1. AlIn5Nb [No. 127]: DFT-r2SCAN volume of the unit cell 682.6 Å³, number of formula units Z 4